Q: What does HSE give for YAl3O6 (#26)?
A: The calculated E_g is 6.16 eV.

Q: What does r²SCAN+rVV10 give for AuSnTe (Pca21)?
A: The DOS at E_F is 0.46 per eV per atom.

Q: What does r²SCAN give for TmCuPb (#186)?
A: The volume per atom is 21.6 Å³/atom.

Task: estimate the GGA-PBEsol result for CuPt-ordered In0.5Al0.5P (-3% biaxial strain parallel to (0001)).
Answer: calculated E_g 0.89 eV
In experiments on In0.5Al0.5P (alloy, F-43m), the smallest direct gap is 2.61 eV (film, 6e+17 carriers per cm³, p-type cladding layer in laser structure, photoreflectance).

Q: What does r²SCAN give for Y2Ga2Ge (C2/m)?
A: The ρλ figure of merit along the worst transport axis is 28.5 ×10⁻¹⁶ Ω m².

Task: estimate the r²SCAN result for Tl (Fm-3m).
Answer: occupation n_6s per Tl atom 1.5, thallium 6s band centre (filled states only, Fermi level at zero) -5.64 eV, occupation n_6p per Tl atom 1.5 and thallium 6p band centre (filled states only, Fermi level at zero) -3.12 eV

Task: estimate the r²SCAN result for Au3Sb (Cmcm).
Answer: DOS at E_F 0.29 per eV per atom

Q: What does r²SCAN give for ZrMoGe (#62)?
A: The DOS at E_F is 0.40 per eV per atom.

Q: What does r²SCAN with spin–orbit coupling give for hole transport in Ba2ScTaS6 (#14) (remark: The undoped crystal's own electrons and holes change the coefficient by 10 μV/K or more up to 10¹⁹ per cm³ at 900 K, and the second set's often at heavier doping and lower temperature too. Those values, of which some even have their sign reversed, hang on the gap, and on giving electrons and holes the same relaxation time. r2SCAN usually makes a gap too narrow. HSE06 gives these bands a gap of 1.47 eV)?
A: The Seebeck coefficient S at T = 900 K and doping concentration 1e+18 cm⁻³ is -20 uV/K, the Seebeck coefficient S at T = 900 K and doping concentration 1e+19 cm⁻³ is 583 uV/K, the Seebeck coefficient S at T = 900 K and doping concentration 1e+20 cm⁻³ is 413 uV/K and the Seebeck coefficient S at T = 900 K and doping concentration 1e+21 cm⁻³ is 218 uV/K.

Q: What does HSE give for BaNa2GeSSe3 (#8) (+2% biaxial strain parallel to (001))?
A: The average electron effective mass is 0.47 m_e.

Task: estimate the HSE06 with spin–orbit coupling result for hole transport in Ca2Pd(PO4)2 (#12) (remark: The holes are so heavy that they may hop rather than move in bands, which the calculation assumes).
Answer: Seebeck coefficient S at T = 600 K and doping concentration 1e+18 cm⁻³ 800 uV/K, Seebeck coefficient S at T = 600 K and doping concentration 1e+19 cm⁻³ 601 uV/K, Seebeck coefficient S at T = 600 K and doping concentration 1e+20 cm⁻³ 402 uV/K and Seebeck coefficient S at T = 600 K and doping concentration 1e+21 cm⁻³ 198 uV/K

Task: estimate the r²SCAN result for Ca6Zn5Ga (Cmmm).
Answer: DOS at E_F 0.60 per eV per atom